DFT results

Q: What does HSE06 + SOC give for In0.0625Al0.0625Ga0.875As0.9375Sb0.0625/Al0.6875Ga0.3125As on GaAs(001)?
A: The CBM of Al0.6875Ga0.3125As relative to In0.0625Al0.0625Ga0.875As0.9375Sb0.0625 is 0.315 eV, the VBM of In0.0625Al0.0625Ga0.875As0.9375Sb0.0625 relative to Al0.6875Ga0.3125As is 0.515 eV, the calculated Eg(In0.0625Al0.0625Ga0.875As0.9375Sb0.0625) is 1.124 eV and the calculated Eg(Al0.6875Ga0.3125As) is 1.954 eV.

Q: What does HSE06 + SOC give for the GaAs1−xPx (x = 0.0625)/Al0.9375Ga0.0625As0.375P0.625 interface, strained to GaAs (110)?
A: The CBM of Al0.9375Ga0.0625As0.375P0.625 relative to GaAs0.9375P0.0625 is -0.0805 eV, the VBM of GaAs0.9375P0.0625 relative to Al0.9375Ga0.0625As0.375P0.625 is 0.721 eV, the calculated Eg(GaAs0.9375P0.0625) is 1.35 eV and the calculated Eg(Al0.9375Ga0.0625As0.375P0.625) is 1.99 eV.

Q: What does HSE06 + SOC give for the MgS/ZnxCd1−xS (x = 0.6875) interface, strained to GaAs (001)?
A: The CBM of Zn0.6875Cd0.3125S relative to MgS is -0.792 eV, the VBM of MgS relative to Zn0.6875Cd0.3125S is -1.075 eV, the calculated Eg(MgS) is 4.534 eV and the calculated Eg(Zn0.6875Cd0.3125S) is 2.668 eV.

Task: estimate the HSE06 + SOC result for Cd0.0625Mg0.9375S0.5625Se0.125Te0.3125/Zn0.6875Cd0.3125Se0.8125Te0.1875 on InP(001).
Answer: CBM of Zn0.6875Cd0.3125Se0.8125Te0.1875 relative to Cd0.0625Mg0.9375S0.5625Se0.125Te0.3125 -0.681 eV, VBM of Cd0.0625Mg0.9375S0.5625Se0.125Te0.3125 relative to Zn0.6875Cd0.3125Se0.8125Te0.1875 -0.374 eV, calculated Eg(Cd0.0625Mg0.9375S0.5625Se0.125Te0.3125) 2.728 eV and calculated Eg(Zn0.6875Cd0.3125Se0.8125Te0.1875) 1.674 eV

Q: What does a dielectric-dependent hybrid + SOC give for the SrHfO3/Y0.5Bi0.5Sc0.25In0.75O3 interface, strained to PbHf0.75Ti0.25O3 (001) (remark: this method failed a lab check: barrier for electrons)?
A: The CBM of Y0.5Bi0.5Sc0.25In0.75O3 relative to SrHfO3 is -0.975 eV.

Q: What does HSE06 + SOC give for the CdSe/ZnTe interface, strained to InP (110)?
A: The CBM of ZnTe relative to CdSe is 1.53 eV, the VBM of CdSe relative to ZnTe is -0.852 eV, the calculated Eg(CdSe) is 1.30 eV and the calculated Eg(ZnTe) is 1.97 eV.
Experimentally, the interface of ZnTe with CdSe has a valence band offset of 0.7 eV (ZnTe's edge is the higher, derived from conduction offset and gaps). Experimentally, the interface of ZnTe with CdSe (zincblende) has a conduction band offset of 1.22 eV (in size, film, type II alignment, x-ray photoelectron spectroscopy).

Task: estimate the HSE06 + SOC result for the CdSe/Zn0.625Cd0.375Se0.5625Te0.4375 interface, strained to GaSb (001).
Answer: CBM of Zn0.625Cd0.375Se0.5625Te0.4375 relative to CdSe 0.557 eV, VBM of CdSe relative to Zn0.625Cd0.375Se0.5625Te0.4375 -0.465 eV, calculated Eg(CdSe) 1.388 eV and calculated Eg(Zn0.625Cd0.375Se0.5625Te0.4375) 1.480 eV

Q: What does HSE06 + SOC give for the Al0.875Ga0.125As0.0625Sb0.9375/Zn0.5Mg0.5S0.25Te0.75 interface, strained to GaSb (110) (remark: this method failed a lab check: barrier for electrons)?
A: The CBM of Zn0.5Mg0.5S0.25Te0.75 relative to Al0.875Ga0.125As0.0625Sb0.9375 is -0.213 eV.

Q: What does a dielectric-dependent hybrid + SOC give for β-Al0.25Ga1.75O3/β-In0.25Ga1.75O3 on β-Al0.25Ga1.75O3(001)?
A: The CBM of β-In0.25Ga1.75O3 relative to β-Al0.25Ga1.75O3 is -0.395 eV, the calculated Eg(β-Al0.25Ga1.75O3) is 5.297 eV and the calculated Eg(β-In0.25Ga1.75O3) is 4.898 eV.

Q: What does HSE06 + SOC give for the InxAl1−xP (x = 0.0625)/GaAs interface, strained to GaAs (001)?
A: The CBM of GaAs relative to In0.0625Al0.9375P is 0.259 eV, the VBM of In0.0625Al0.9375P relative to GaAs is -0.874 eV, the calculated Eg(In0.0625Al0.9375P) is 1.919 eV and the calculated Eg(GaAs) is 1.304 eV.

Q: What does a dielectric-dependent hybrid + SOC give for β-Al0.75Ga1.25O3/β-Al0.25Ga1.75O3 on β-Al0.75Ga1.25O3(−201)?
A: The CBM of β-Al0.25Ga1.75O3 relative to β-Al0.75Ga1.25O3 is -0.410 eV, the calculated Eg(β-Al0.75Ga1.25O3) is 5.946 eV and the calculated Eg(β-Al0.25Ga1.75O3) is 5.419 eV.

Q: What does HSE06 + SOC give for the InxGa1−xN (x = 0.3125)/InxGa1−xN (x = 0.1875) interface, strained to In0.3125Ga0.6875N (0001)?
A: The CBM of In0.1875Ga0.8125N relative to In0.3125Ga0.6875N is 0.239 eV, the calculated Eg(In0.3125Ga0.6875N) is 1.979 eV and the calculated Eg(In0.1875Ga0.8125N) is 2.329 eV.